First-principles data

crystal & symmetry & functional & remark & result \\
\hline
Cd$_3$Mn$_3$S$_2$Se$_4$ & P$\bar{3}$m1 & PET-OMat-S (machine-learned potential) & not the ground state & elastic constant C44 29.77 GPa; Poisson's ratio (Hill average) 0.287; longitudinal speed of sound in a polycrystal 4.165 km/s; transverse speed of sound in a polycrystal 2.278 km/s; elastic Debye temperature 274.0 K \\
AgRhSe$_2$ (silver rhodium selenide) & R3m & PET-MAD-S 1.6+D3(BJ) (machine-learned potential) & - & elastic constant C44 12.51 GPa; Poisson's ratio (Hill average) 0.400; longitudinal speed of sound in a polycrystal 3.925 km/s; transverse speed of sound in a polycrystal 1.601 km/s; elastic Debye temperature 197.1 K \\
In4AlSb5 & R3m & MACE-MPA-0 (machine-learned potential) & - & elastic constant C44 15.26 GPa; Poisson's ratio (Hill average) 0.312; Vickers hardness (empirical estimate) 2.703 GPa; longitudinal speed of sound in a polycrystal 3.543 km/s; transverse speed of sound in a polycrystal 1.851 km/s; elastic Debye temperature 188.8 K \\
ZrSc7Bi4 & I-42m & PET-OMat-S (machine-learned potential) & - & elastic constant C44 19.82 GPa; Poisson's ratio (Hill average) 0.317; longitudinal speed of sound in a polycrystal 3.859 km/s; transverse speed of sound in a polycrystal 1.998 km/s; elastic Debye temperature 228.0 K \\